Compound & Symmetry & Theory & Hole mass in the heaviest direction [mₑ] & Holes' distance to the next band at their edge [eV] & Holes' least distance to the next band, among the states near their edge [eV] & Distance from the holes' edge to the other spin's [eV] \\
\hline
Ba$_{3}$IrC$_{3}$N$_{3}$ & P6$_{3}$/m & r2SCAN meta-GGA & 3.38 & 0.00 & 0.00 & 0.00 \\